Formula; Space group; Functional; Mean interband ε2 from 800 to 2500 nm
Ti3VCo2; P4/mmm; r²SCAN; 32
Ta4AlC2P; P-6m2; r²SCAN; 29
tetragonal intermetallic VWFe; P4/nmm, No. 129; r²SCAN; 34
tetragonal intermetallic Ni2VGa; I4/mmm, No. 139; r²SCAN; 36